Simulation summary

Calculations on Fe₃At₈ in C2/m, No. 12 with r2SCAN+rVV10 yield a number of 3d electrons per iron atom in filled states of 6.3, an iron 3d band centre (filled states only, valence band top at zero) of -3.62 eV, a number of 6p electrons per astatine atom in filled states of 5.3 and an astatine 6p band centre (filled states only, valence band top at zero) of -1.91 eV.
Calculations on a vertical ZrSSe/SiH heterostructure of monolayers with r2SCAN+rVV10 (remark: unreliable, as it has next to no gap) yield an interlayer binding energy per unit area of 8.68 meV/Å², an interlayer distance d of 2.74 angstrom and an interface dipole barrier of 0.0749 eV.
With r2SCAN+rVV10, we obtain for amorphous La54Hf46 oxynitride with 15% N (remark: a learned potential made the glass) an ε∞ of 4.72 and a static dielectric constant (electronic + ionic) of 25.4.
Calculations on Cd3MnTe4 in I-42m (temperature: 300, mass of: Cd, mass: 24.3) with Boltzmann equation in r2SCAN, with Cd's mass set to 24.3 (remark: without scattering by spins) yield a b-axis lattice thermal conductivity at 300 K (BTE, r2SCAN) with the atomic mass of one element changed of 8.66 W/(m K) and a c-axis lattice thermal conductivity at 300 K from the Boltzmann transport equation in r2SCAN with the atomic mass of one element altered of 8.44 W/(m K).
With BEEF-vdW, we obtain for Tl₃IBr₂ in Immm, No. 71 (remark: without LO-TO splitting) a top zone-centre optical mode of 72 cm-1.
Calculations on BaMnCl₅ in Cc, No. 9 with r2SCAN+U+rVV10 shifted to the HSE06 gap yield a 589 nm refractive index for polarization 8° off the c-axis of 1.87, a n(589 nm) nearly ⊥ bc of 2.23 and a RI at 589 nm (along b) of 2.24.
With r²SCAN, we obtain for Nb₄AuIn in Cmmm, No. 65 a modulus of rigidity of 62.4 GPa, a tensile modulus of 166 GPa, a Poisson ratio (ν) of 0.33, a ρ of 10.3 g/cm³, a bulk modulus of 164 GPa and a universal elastic anisotropy index of 0.30.
With r2SCAN+rVV10, we obtain for cubic copper (100) grown on orthorhombic cadmium diphosphide (100) (remark: this method failed a lab check: work of separation) a separation work of 1.54 J/m^2.
With r2SCAN with HSE06 band edges, we obtain for interstitial Br in Li2MgBr4 in Cmmm a number of unpaired electrons in the +1 charge state of 0.00, a number of unpaired electrons in the 0 charge state of 1 and a number of unpaired electrons in the -1 charge state of 0.00.
With r²SCAN, we obtain for a random alloy of Al₀.₅Ga₁.₅O₃ in C2/m, No. 12 an average volume per atom of 10 Å3/atom.
With PBEsol, we obtain for a tantalum atom occupying a molybdenum lattice site (site 3 of 3) in Mo₅B₂P in I4/mcm, No. 140 (Ta doping level: 5%) a DOS within ~0.4 eV of EF of 0.626 states/eV per atom.
With r²SCAN, we obtain for RbLi2(BH4)3 in P6222 an average Bader volume of Rb of 27.6 Å³, an average Bader volume of Li of 3.6 Å³, an average Bader volume of B of 3.9 Å³ and an average Bader volume of H of 11.0 Å³.